First-principles data

| compound | symmetry | case | theory | remark | result |
|---|---|---|---|---|---|
| SrCaF$_4$ | R-3m | F$_{i}$ defect | r2SCAN with HSE06 band edges | - | zero phonon line (electron capture at charge 0) 7.07 eV; relaxation energy (electron capture at charge 0) 2.37 eV; mean phonon energy (electron capture at charge 0) 51 meV; lower bound on the Huang Rhys factor (electron capture at charge 0) 46.8; emission peak if radiative (electron capture at charge 0) 4.70 eV |
| WSeS | P-6m2 | F$_{S}$ defect | r2SCAN+rVV10 with HSE06 band edges | - | zero phonon line (electron capture at charge +1) 0.80 eV; relaxation energy (electron capture at charge +1) 0.42 eV; mean phonon energy (electron capture at charge +1) 19 meV; lower bound on the Huang Rhys factor (electron capture at charge +1) 22.0; classical barrier to nonradiative capture (electron capture at charge +1) 0.08 eV; emission peak if radiative (electron capture at charge +1) 0.38 eV |
| Sr$_3$Te$_2$S | I4/mmm | Va$_{Te}$ defect | r2SCAN+rVV10 with HSE06 band edges | further charges may be stable | zero phonon line (electron capture at charge +2) 1.58 eV; relaxation energy (electron capture at charge +2) 0.45 eV; mean phonon energy (electron capture at charge +2) 18 meV; lower bound on the Huang Rhys factor (electron capture at charge +2) 25.5; classical barrier to nonradiative capture (electron capture at charge +2) 0.70 eV; emission peak if radiative (electron capture at charge +2) 1.12 eV |
| AgAs3Rb2Se6 | P21/c, monoclinic | substitutional Pr on the Ag site | r2SCAN+rVV10 with HSE06 band edges | further charges may be stable | zero phonon line (electron capture at charge +2) 1.48 eV; relaxation energy (electron capture at charge +2) 0.58 eV; mean phonon energy (electron capture at charge +2) 13 meV; lower bound on the Huang Rhys factor (electron capture at charge +2) 43.5; classical barrier to nonradiative capture (electron capture at charge +2) 0.35 eV; emission peak if radiative (electron capture at charge +2) 0.90 eV |
| Pd3P2S8 | P-3m1 | N on S's site, site 6i at 0.18 0.82 0.19 | r2SCAN+rVV10 with HSE06 band edges | - | zero phonon line (electron capture at charge 0) 1.43 eV; relaxation energy (electron capture at charge 0) 0.29 eV; mean phonon energy (electron capture at charge 0) 49 meV; lower bound on the Huang Rhys factor (electron capture at charge 0) 5.9; classical barrier to nonradiative capture (electron capture at charge 0) 1.13 eV; emission peak if radiative (electron capture at charge 0) 1.14 eV |
| Ag$_8$GeS$_6$ | Pna2$_1$ | S$_{Ge}$ defect | r2SCAN with HSE06 band edges | further charges may be stable | zero phonon line (electron capture at charge +1) 0.93 eV; relaxation energy (electron capture at charge +1) 0.39 eV; mean phonon energy (electron capture at charge +1) 22 meV; classical barrier to nonradiative capture (electron capture at charge +1) 0.19 eV; emission peak if radiative (electron capture at charge +1) 0.54 eV; emission width at 300 K (electron capture at charge +1) 0.34 eV |
| HfZr3O8 | P1 | N on O's site, site 1a at 0.34 0.36 0.4 | r2SCAN with HSE06 band edges | further charges may be stable | zero phonon line (electron capture at charge 0) 3.36 eV |
| wolframite-type ScNbO4 | P2/c | interstitial Sc | r2SCAN with HSE06 band edges | - | zero phonon line (hole capture at charge +2) 3.65 eV; mean phonon energy (hole capture at charge +2) 76 meV |
| Mg$_2$OSe | Pmmn | Co$_{Mg}$ defect, 2a (0.25, 0.25, 0.17) | r2SCAN with HSE06 band edges | - | zero phonon line (hole capture at charge -1) 2.13 eV; relaxation energy (hole capture at charge -1) 0.46 eV; mean phonon energy (hole capture at charge -1) 43 meV; lower bound on the Huang Rhys factor (hole capture at charge -1) 10.6; classical barrier to nonradiative capture (hole capture at charge -1) 1.53 eV; emission peak if radiative (hole capture at charge -1) 1.67 eV |
| SrCu$_2$GeSe$_4$ | Ama2 | Va$_{Ge}$ defect | r2SCAN with HSE06 band edges | further charges may be stable | zero phonon line (electron capture at charge +2) 1.03 eV; relaxation energy (electron capture at charge +2) 0.24 eV; emission peak if radiative (electron capture at charge +2) 0.79 eV; emission width at 300 K (electron capture at charge +2) 0.27 eV |
| Sr$_3$Ga$_2$P$_4$ | C2/c | C$_{P}$ defect, at (0.16, 0.08, 0.58), Wyckoff 8f | r2SCAN with HSE06 band edges | - | zero phonon line (electron capture at charge 0) 1.49 eV; relaxation energy (electron capture at charge 0) 0.37 eV; mean phonon energy (electron capture at charge 0) 28 meV; lower bound on the Huang Rhys factor (electron capture at charge 0) 13.6; classical barrier to nonradiative capture (electron capture at charge 0) 0.83 eV; emission peak if radiative (electron capture at charge 0) 1.12 eV |
| petedunnite (CaZnSi2O6) | C2/c | N on O's site, site 8f at 0.15 0.02 0.01 | r2SCAN with HSE06 band edges | - | zero phonon line (electron capture at charge 0) 4.31 eV; relaxation energy (electron capture at charge 0) 1.44 eV; mean phonon energy (electron capture at charge 0) 77 meV; lower bound on the Huang Rhys factor (electron capture at charge 0) 18.6; emission peak if radiative (electron capture at charge 0) 2.87 eV |
| AgZnGaS$_3$ | Cm | Cr$_{Zn}$ defect | r2SCAN with HSE06 band edges | - | zero phonon line (electron capture at charge +1) 1.37 eV; relaxation energy (electron capture at charge +1) 0.27 eV; mean phonon energy (electron capture at charge +1) 34 meV; lower bound on the Huang Rhys factor (electron capture at charge +1) 8.0; classical barrier to nonradiative capture (electron capture at charge +1) 1.11 eV; emission peak if radiative (electron capture at charge +1) 1.10 eV |
| Ca6Sb2AsP | P21/c | Fe on Ca's site, site 4e at 0.37 0.05 0.25 | r2SCAN+rVV10 with HSE06 band edges | - | zero phonon line (electron capture at charge +1) 0.97 eV; relaxation energy (electron capture at charge +1) 0.29 eV; mean phonon energy (electron capture at charge +1) 22 meV; lower bound on the Huang Rhys factor (electron capture at charge +1) 13.1; classical barrier to nonradiative capture (electron capture at charge +1) 0.40 eV; emission peak if radiative (electron capture at charge +1) 0.68 eV |
| In$_4$Sn$_3$O$_{12}$ | P1 | O$_{i}$ defect | r2SCAN with HSE06 band edges | - | zero phonon line (electron capture at charge +1) 1.68 eV; relaxation energy (electron capture at charge +1) 1.14 eV; mean phonon energy (electron capture at charge +1) 75 meV; lower bound on the Huang Rhys factor (electron capture at charge +1) 15.3; classical barrier to nonradiative capture (electron capture at charge +1) 0.07 eV |
| MgSnN$_2$ | I-42d | Va$_{N}$ defect | r2SCAN with HSE06 band edges | - | zero phonon line (electron capture at charge +2) 1.92 eV; mean phonon energy (electron capture at charge +2) 43 meV; emission peak if radiative (electron capture at charge +2) 1.48 eV |
| lithiowodginite (LiTa$_3$O$_8$) | - | Mg$_{Li}$ defect | r2SCAN with HSE06 band edges | further charges may be stable | zero phonon line (hole capture at charge 0) 4.68 eV |
| hexagonal La$_2$O$_3$ | P-3m1 | N$_{i}$ defect | r2SCAN with HSE06 band edges | further charges may be stable | zero phonon line (electron capture at charge 0) 2.83 eV; relaxation energy (electron capture at charge 0) 1.24 eV; mean phonon energy (electron capture at charge 0) 82 meV; classical barrier to nonradiative capture (electron capture at charge 0) 0.51 eV; emission peak if radiative (electron capture at charge 0) 1.59 eV; emission width at 300 K (electron capture at charge 0) 0.78 eV |
| Al$_2$Ge$_2$O$_7$ | C2/c | Mg$_{Al}$ defect | r2SCAN with HSE06 band edges | - | zero phonon line (electron capture at charge 0) 4.26 eV; relaxation energy (electron capture at charge 0) 1.17 eV; mean phonon energy (electron capture at charge 0) 71 meV; lower bound on the Huang Rhys factor (electron capture at charge 0) 16.5; classical barrier to nonradiative capture (electron capture at charge 0) 2.05 eV; emission peak if radiative (electron capture at charge 0) 3.09 eV |
| Sn(SeO$_3$)$_2$ | P2$_1$/c | Cl$_{O}$ defect, Wyckoff 4e, x = 0.08, y = 0.06, z = 0.74 | r2SCAN with HSE06 band edges | - | zero phonon line (hole capture at charge 0) 2.58 eV; relaxation energy (hole capture at charge 0) 1.44 eV; mean phonon energy (hole capture at charge 0) 41 meV; classical barrier to nonradiative capture (hole capture at charge 0) 0.23 eV; emission peak if radiative (hole capture at charge 0) 1.14 eV; emission width at 300 K (hole capture at charge 0) 0.70 eV |
| Mo$_2$O$_4$(P$_2$O$_7$) | Pnma | Sb$_{Mo}$ defect, Wyckoff site 4c, atomic coordinates -0.0, 0.25, 0.22 | r2SCAN with HSE06 band edges | - | zero phonon line (hole capture at charge -1) 2.77 eV; relaxation energy (hole capture at charge -1) 1.16 eV; mean phonon energy (hole capture at charge -1) 73 meV; lower bound on the Huang Rhys factor (hole capture at charge -1) 15.9; classical barrier to nonradiative capture (hole capture at charge -1) 0.55 eV; emission peak if radiative (hole capture at charge -1) 1.61 eV |
| AgMg$_2$AlSe$_4$ | I-42m | Va$_{Mg}$ defect | r2SCAN+rVV10 with HSE06 band edges | further charges may be stable | zero phonon line (electron capture at charge -1) 1.43 eV; relaxation energy (electron capture at charge -1) 0.35 eV; mean phonon energy (electron capture at charge -1) 32 meV; lower bound on the Huang Rhys factor (electron capture at charge -1) 11.3; classical barrier to nonradiative capture (electron capture at charge -1) 0.81 eV; emission peak if radiative (electron capture at charge -1) 1.07 eV |
| cubic BaZrO$_3$ | Pm-3m | Zr$_{i}$ defect | r2SCAN with HSE06 band edges | further charges may be stable | zero phonon line (hole capture at charge +3) 3.82 eV; relaxation energy (hole capture at charge +3) 1.06 eV; mean phonon energy (hole capture at charge +3) 63 meV; lower bound on the Huang Rhys factor (hole capture at charge +3) 16.7; classical barrier to nonradiative capture (hole capture at charge +3) 1.81 eV; emission peak if radiative (hole capture at charge +3) 2.76 eV |
| Zn$_2$OS | I-42d | N$_{S}$ defect | r2SCAN with HSE06 band edges | - | zero phonon line (electron capture at charge 0) 1.59 eV; relaxation energy (electron capture at charge 0) 0.44 eV; mean phonon energy (electron capture at charge 0) 42 meV; emission peak if radiative (electron capture at charge 0) 1.16 eV |